DFT results

Ru2Si (#225) (at 4 GPa) was studied in DFT-HSE06, where its calculated VBM–CBM gap equals 0.00 eV.